{"compound": "MgNiO2", "space_group": "R-3m", "system": "temperature: 300, mass of: Mg, mass: 58.7", "method": "Boltzmann equation in r2SCAN+U, with Mg's mass set to 58.7", "average phonon linewidth-to-frequency ratio at room temperature from the r2SCAN+U Boltzmann transport equation with the mass of one element modified [%]": 1.70, "fraction of κL due to wave-like tunneling at room temperature from the r2SCAN+U Boltzmann transport equation with one element's atomic mass altered [%]": 1.00, "relative contribution of four-phonon processes to the scattering of heat-carrying modes at room temperature, from the r²SCAN+U Boltzmann transport equation with the atomic mass of one element modified [%]": 5.0, "mean free path Λ50 at which the normalised cumulative κ_lat reaches 0.5 (r²SCAN+U BTE, one element's mass modified, T = 300 K) [nm]": 76.5}